niobium molybdenum sulfide Nb2MoS6 [C2/m] by r2SCAN+rVV10 => interband ε2 (0.5 eV) 13, interband ε2 (0.75 eV) 9.9, interband ε2 (1 eV) 8.5, interband ε2 (1.25 eV) 8.1, interband ε2 (1.5 eV) 6.9, interband ε2 (2 eV) 14
TiNiRhCu intermetallic [Pmmm] by r²SCAN => interband ε2 (3 eV) 22, interband ε2 (5 eV) 8.1
Zr5Rh2In4 [Pbam] by r²SCAN => interband ε2 (0.5 eV) 54, interband ε2 (0.75 eV) 46, interband ε2 (1 eV) 42, interband ε2 (1.25 eV) 32, interband ε2 (1.5 eV) 30, interband ε2 (2 eV) 24
Ba3Pt2Zn3 intermetallic [Cmcm] by r²SCAN => interband ε2 (0.5 eV) 56, interband ε2 (0.75 eV) 41, interband ε2 (1 eV) 32, interband ε2 (1.25 eV) 23, interband ε2 (1.5 eV) 19, interband ε2 (2 eV) 12
Li2Rh [P6/mmm] by r²SCAN => interband ε2 (0.5 eV) 4.0, interband ε2 (0.75 eV) 9.9, interband ε2 (1 eV) 13, interband ε2 (1.25 eV) 13, interband ε2 (1.5 eV) 16, interband ε2 (2 eV) 24
Zr2GeN [P6_3/mmc] by r²SCAN => interband ε2 (0.5 eV) 51, interband ε2 (0.75 eV) 36, interband ε2 (1 eV) 28, interband ε2 (1.25 eV) 25, interband ε2 (1.5 eV) 19, interband ε2 (2 eV) 16
RhPtGaAl intermetallic [P4mm] by r²SCAN => interband ε2 (3 eV) 9.7, interband ε2 (5 eV) 6.4
Ni4Ga3Al intermetallic [R3] by r²SCAN => interband ε2 (3 eV) 14, interband ε2 (5 eV) 11
Y2Zn5Al intermetallic [Cmcm] by r²SCAN => interband ε2 (3 eV) 13, interband ε2 (5 eV) 7.6
Sc4Pd15Bi intermetallic [P4/mmm] by r²SCAN => interband ε2 (3 eV) 13, interband ε2 (5 eV) 7.2
Ti2Ga2Al [P4/m] by r²SCAN => interband ε2 (0.5 eV) 51, interband ε2 (0.75 eV) 33, interband ε2 (1 eV) 31, interband ε2 (1.25 eV) 26, interband ε2 (1.5 eV) 23, interband ε2 (2 eV) 21
Ta6IrSn intermetallic [Pm-3] by r²SCAN => interband ε2 (0.5 eV) 86, interband ε2 (0.75 eV) 45, interband ε2 (1 eV) 29, interband ε2 (1.25 eV) 38, interband ε2 (1.5 eV) 44, interband ε2 (2 eV) 38
calcium copper silicide Ca3Cu4Si2 [C2/m] by r²SCAN => interband ε2 (3 eV) 7.0, interband ε2 (5 eV) 5.5
In2Sn5 intermetallic [Immm] by r²SCAN => interband ε2 (0.5 eV) 156, interband ε2 (0.75 eV) 99, interband ε2 (1 eV) 69, interband ε2 (1.25 eV) 54, interband ε2 (1.5 eV) 39, interband ε2 (2 eV) 23
Ta3Rh7 [C2/m] by r²SCAN => interband ε2 (0.5 eV) 76, interband ε2 (0.75 eV) 46, interband ε2 (1 eV) 38, interband ε2 (1.25 eV) 33, interband ε2 (1.5 eV) 31, interband ε2 (2 eV) 32
YCrAl5 intermetallic [P4/mmm] by r²SCAN => interband ε2 (0.5 eV) 26, interband ε2 (0.75 eV) 23, interband ε2 (1 eV) 17, interband ε2 (1.25 eV) 18, interband ε2 (1.5 eV) 21, interband ε2 (2 eV) 19
barium gold arsenide BaAuAs2 [Cmcm] by r2SCAN+rVV10 => interband ε2 (0.5 eV) 34, interband ε2 (0.75 eV) 17, interband ε2 (1 eV) 12, interband ε2 (1.25 eV) 9.1, interband ε2 (1.5 eV) 7.8, interband ε2 (2 eV) 7.2
nickel boride NiB [Pnma] by r²SCAN => interband ε2 (3 eV) 11, interband ε2 (5 eV) 8.5
Mg8RhPd2 intermetallic [C2/m] by r²SCAN => interband ε2 (0.5 eV) 94, interband ε2 (0.75 eV) 59, interband ε2 (1 eV) 35, interband ε2 (1.25 eV) 22, interband ε2 (1.5 eV) 15, interband ε2 (2 eV) 10
manganese gallium nitride Mn7GaN2 [P4/mmm] by r²SCAN => interband ε2 (0.5 eV) 36, interband ε2 (0.75 eV) 28, interband ε2 (1 eV) 28, interband ε2 (1.25 eV) 20, interband ε2 (1.5 eV) 18, interband ε2 (2 eV) 17
Ti2MoGe2 [P4/mbm] by r²SCAN => interband ε2 (3 eV) 18, interband ε2 (5 eV) 9.6
Sr4Ag intermetallic [Pm-3m] by r²SCAN => interband ε2 (0.5 eV) 35, interband ε2 (0.75 eV) 27, interband ε2 (1 eV) 22, interband ε2 (1.25 eV) 19, interband ε2 (1.5 eV) 15, interband ε2 (2 eV) 5.4
Lu4B3C4 [P-1] by r²SCAN => interband ε2 (3 eV) 8.5, interband ε2 (5 eV) 6.0
Zr2WPt [P4/mmm] by r²SCAN => interband ε2 (3 eV) 14, interband ε2 (5 eV) 14
MnFeZnGa intermetallic [I-4m2] by r²SCAN => interband ε2 (3 eV) 11, interband ε2 (5 eV) 9.8
LaInSn6 [P4/mmm] by r²SCAN => interband ε2 (0.5 eV) 158, interband ε2 (0.75 eV) 97, interband ε2 (1 eV) 79, interband ε2 (1.25 eV) 66, interband ε2 (1.5 eV) 43, interband ε2 (2 eV) 26
Pd6AuIn intermetallic [P-6m2] by r²SCAN => interband ε2 (3 eV) 11, interband ε2 (5 eV) 5.5
HfRh2Pd [P4/mmm] by r²SCAN => interband ε2 (0.5 eV) 33, interband ε2 (0.75 eV) 40, interband ε2 (1 eV) 36, interband ε2 (1.25 eV) 32, interband ε2 (1.5 eV) 21, interband ε2 (2 eV) 13
GdOs2GeSi [I4mm] by r²SCAN => interband ε2 (0.5 eV) 33, interband ε2 (0.75 eV) 30, interband ε2 (1 eV) 21, interband ε2 (1.25 eV) 15, interband ε2 (1.5 eV) 12, interband ε2 (2 eV) 10
ScRu intermetallic [Imma] by r²SCAN => interband ε2 (0.5 eV) 44, interband ε2 (0.75 eV) 34, interband ε2 (1 eV) 36, interband ε2 (1.25 eV) 37, interband ε2 (1.5 eV) 34, interband ε2 (2 eV) 23
HfTi2Mo [Immm] by r²SCAN => interband ε2 (3 eV) 18, interband ε2 (5 eV) 9.7
Cu2Au2Ga intermetallic [Cmc2_1] by r²SCAN => interband ε2 (3 eV) 11, interband ε2 (5 eV) 5.9